Calculated properties

Compound	Space group	Functional	Result
tin tetrafluoride	I4/mmm, tetragonal	r²SCAN+rVV10	volume of the unit cell (10 atoms) 126.6 Å³
In4SnTe4	Pa-3, cubic	r²SCAN	unit cell volume 2529 Å³; number of formula units Z 8
Al9HfNbTa	Fmm2, orthorhombic	GGA-PBEsol	volume of the unit cell 769.1 Å³; number of formula units Z 4
silicon dioxide	Cc, monoclinic	MACE-MPA-0 (machine-learned potential)	unit cell volume 380.0 Å³; number of atoms in the cell 24